When Ca3Pt7Au2 (R-3m) is calculated with r2SCAN, the formation energy is -0.80 eV per atom. When Ba3BiO6 (P2_1/c, No. 14) is calculated with r2SCAN, the (ρλ)_max (worst transport axis) is 133 ×10⁻¹⁶ Ω m² and the charge-current spin polarization P_j is -100 %. We ran r2SCAN shifted to the HSE06 gap with spin–orbit coupling on BiAlO3 (R-3c, No. 167) and found that its n_∞ is 2.55, its high-frequency relative permittivity is 6.51, its index of refraction at 589 nm is 2.73, its Δn (long-wavelength limit) is 0.026, its birefringence value (Δn) at λ = 589 nm is 0.059 and its ν_d is 10. When AgCd2GaS4 (Pm, No. 6) is calculated with PBEsol, the formation energy is -0.50 eV per atom. We ran r2SCAN on CaLaNi2 (Amm2, No. 38) and found that its first-neighbor distance r(Ni–Ni) is 2.42 Å, its minimum La–Ni interatomic distance is 2.89 Å and its minimum Ca–Ni interatomic distance is 2.97 Å. We ran r2SCAN on the (1 3 1) facet of Pd4P (Cmmm, No. 65) and found that its surface energy is 1.34 J/m^2. We ran r2SCAN on BeGeAsP (Cc) and found that its single-crystal elastic constant C11 is 178 GPa, its single-crystal elastic constant C12 is 21.8 GPa, its single-crystal elastic constant C13 is 51.1 GPa, its single-crystal elastic constant C22 is 178 GPa, its single-crystal elastic constant C23 is 51.2 GPa and its single-crystal elastic constant C33 is 151 GPa. We ran HSE06 on Pb3VBr2Cl6 (C2/m) and found that its computed band gap E_g is 2.57 eV. We ran HISS on a neutral Tb vacancy in TbNi4Au (F-43m) (24-atom cell) and found that its density of states N(E) averaged over approximately E_F ± 0.4 eV is 0.338 states/eV per atom, its spin polarization ratio near the Fermi energy is -10.38 %, its total spin moment m_s of the cell is 30.34 μB and its largest on-site spin moment is 5.913 μB. We ran r2SCAN on ScPtSi (Pnma, No. 62) and found that its reflectance at 450 nm is 42 %, its reflectance at 550 nm is 42 %, its reflectance at 633 nm is 48 % and its reflectance at 650 nm is 49 %. We ran PBEsol+D3(BJ) on Sr3Al2O6 (I4/mmm, No. 139) (+2.4% (100) biaxial strain) and found that its computed band gap E_g is 1.79 eV. Measurements on unstrained Sr3Al2O6 (Pa-3) find a band gap of 6.3 eV. When RbNbOBr4 (C2) is calculated with r2SCAN+rVV10 shifted to the HSE06 gap, the b-axis refractive index at 589 nm is 2.02, the refractive index n for 589 nm light polarised normal to (001) is 2.29 and the refractive index at 589 nm for light polarized along a is 2.40.